Computed values

Task: estimate the r2SCAN meta-GGA result for the Cu–Nb bimetal interface.
Answer: interface energy 0.506 J/m² and W_sep 3.273 J/m²

Q: What does r2SCAN meta-GGA give for Ca4AgIn (P21/m)?
A: The absorption cross section per unit volume of a small sphere in water from 400 to 700 nm is 44 μm²/μm³ and the absorption cross section per unit volume of a small sphere in water from 700 to 1350 nm is 6.0 μm²/μm³.